DFT results

1. Ti2FeCu [Fm-3m]: r2SCAN average Fe spin magnetic moment within the atomic sphere 1.75 μ_B
2. Zr8FeGa2 [C2/m]: r2SCAN average Fe spin magnetic moment within the atomic sphere 0.50 μ_B
3. Sc4Co2Ru [R-3m]: r2SCAN (remark: With all its spins parallel, the crystal lies 3.9 meV per spin above this order in r2SCAN, which is far less than in the model. So its spins don't follow the model, and none of these values can be relied on) average Co spin magnetic moment within the atomic sphere 0.71 μ_B
4. FeMoTe2 [P3m1]: r2SCAN (remark: With all its spins parallel, the crystal lies 33 meV per spin above this order in r2SCAN+rVV10, which is far less than in the model. So its spins don't follow the model, and none of these values can be relied on) average Fe spin magnetic moment within the atomic sphere 1.40 μ_B